Compound & Space group & System & Method & Remark & Result \\
\hline
Ga4AsP3 & P-43m & P on Ga's site, in the growth that favours it most & r²SCAN with HSE06 band edges & - & formation energy at the VBM for charge state +2 0.35 eV; formation energy at the VBM for charge state +1 1.22 eV; formation energy at the VBM for charge state 0 2.42 eV; formation energy at the VBM for charge state -1 4.08 eV; formation energy at the VBM for charge state -2 6.11 eV \\
monoclinic ordered ZnTe0.5Se0.5 & Cm, no. 8 & Zn-site vacancy (V_Zn), site 2a at 0 0 0, in the growth that favours it most & r²SCAN+rVV10 with HSE06 band edges & further charges may be stable & formation energy at the VBM for charge state +3 2.95 eV; formation energy at the VBM for charge state +2 2.63 eV; formation energy at the VBM for charge state 0 2.39 eV; formation energy at the VBM for charge state -2 2.84 eV \\
cubic ordered Ba0.25Sr0.75F2 & Pm-3m, no. 221 & antisite Ba on the Sr sublattice (Ba_Sr), in the growth that favours it most & r²SCAN with HSE06 band edges & - & formation energy at the VBM for charge state 0 0.25 eV; formation energy at the VBM for charge state -1 8.77 eV \\
wurtzite InP & - & P-site vacancy (V_P), in the growth that favours it most & r²SCAN+rVV10 with HSE06 band edges & further charges may be stable & formation energy at the VBM for charge state +3 1.42 eV; formation energy at the VBM for charge state +2 1.51 eV; formation energy at the VBM for charge state +1 1.33 eV; formation energy at the VBM for charge state 0 2.27 eV; formation energy at the VBM for charge state -1 3.14 eV; formation energy at the VBM for charge state -2 4.85 eV \\
CaFe2O4-type CaCo2O4 & - & Co interstitial (Co_i), in the growth that favours it most & r²SCAN with HSE06 band edges & - & formation energy at the VBM for charge state +3 2.56 eV; formation energy at the VBM for charge state +1 3.63 eV; formation energy at the VBM for charge state 0 5.74 eV \\
huntite-type HoAl3(BO3)4 & - & H interstitial defect (H_i), in the growth that favours it most & r²SCAN with HSE06 band edges & further charges may be stable & formation energy at the VBM for charge state +1 -1.86 eV; formation energy at the VBM for charge state -1 7.27 eV \\
rhombohedral Y2(CN2)3 & R-3c, no. 167 & Y interstitial (Y_i), in equilibrium with the phases into which the crystal would decompose & r²SCAN with HSE06 band edges & - & formation energy at the VBM for charge state +3 -6.39 eV; formation energy at the VBM for charge state +2 -3.21 eV; formation energy at the VBM for charge state 0 3.55 eV; formation energy at the VBM for charge state -1 7.29 eV; formation energy at the VBM for charge state -2 12.08 eV \\
sulvanite-type Cu3NbTe4 & - & Te-site F (F_Te), in the growth that favours it most & r²SCAN+rVV10 with HSE06 band edges & further charges may be stable & formation energy at the VBM for charge state +1 1.49 eV; formation energy at the VBM for charge state 0 2.71 eV; formation energy at the VBM for charge state -1 4.28 eV \\